TASK run on trigonal LaS6SbSn (P312, no. 149) finished: hole mass (harmonic mean over directions) = 1.555 m_e
r2SCAN+U run on BaNpTiO6 (P-31c) finished: field gradient Vzz (Ba) = -8.32 ×10²¹ V/m², field gradient's asymmetry (Ba) = 0.00, quadrupole coupling size (Ba) = 47.5 MHz, highest NQR line (Ba) = 23.7 MHz, field gradient Vzz (Ti) = -0.031 ×10²¹ V/m², field gradient's asymmetry (Ti) = 0.00
r2SCAN+rVV10 run on Sb4O5Cl2 (P21/c) (remark: has imaginary modes) finished: most imaginary phonon frequency = -27 cm-1, highest phonon frequency = 880 cm-1, highest longitudinal phonon frequency at gamma = 880 cm-1
DFT-r2SCAN run on orthorhombic Cu-Al compound CuAl (Pnma, no. 62) finished: mean on site force constant (Cu) = 108 N/m, mean on site force constant (Al) = 115 N/m
r2SCAN+rVV10 run on CuAu(101)/BaO(001) stack finished: spacing = 2.64 Å
DFT-HSE06 run on KYO2 (R-3m) finished: calculated band gap = 5.62 eV
DFT-PBEsol run on LaPd5Al4 (P4/mmm) (remark: without LO-TO splitting) finished: highest zone-center phonon = 328 cm⁻¹
r2SCAN+SOC run on trigonal magnesium aluminum silicide (MgAl2Si2) (P-3m1, no. 164), electron carriers (remark: The undoped crystal's own electrons and holes change the coefficient by 10 μV/K or more up to 10²⁰ per cm³ at 300 K, up to 10²¹ at 600 K and up to 10²¹ at 900 K, and the second set's often at heavier doping and lower temperature too. Those values hang on the overlap, and on giving electrons and holes the same relaxation time. r2SCAN can close a real gap. HSE06 gives these bands no gap) finished: Seebeck coefficient at 600 K (doping 1e+18 per cm³) = -29 μV/K, Seebeck coefficient at 600 K (doping 1e+19 per cm³) = -29 μV/K, Seebeck coefficient at 600 K (doping 1e+20 per cm³) = -33 μV/K, Seebeck coefficient at 600 K (doping 1e+21 per cm³) = -52 μV/K